## Li2CuCoO4 [Imma]
derived from harmonic phonons (r2SCAN+U, with PBEsol+U's Born charges) results
harmonic volumetric heat capacity at 298 K (r2SCAN+U): 3.70 MJ/(m³·K)

## γ-LiFeO2
derived from harmonic phonons (r2SCAN+U, with PBE+U's Born charges) results
harmonic volumetric heat capacity at 298 K (r2SCAN+U): 3.55 MJ/(m³·K)

## cubic NiO [Fm-3m, No. 225]
derived from harmonic phonons (r2SCAN+U, with PBE+U's Born charges) results
harmonic volumetric heat capacity at 298 K (r2SCAN+U): 3.65 MJ/(m³·K)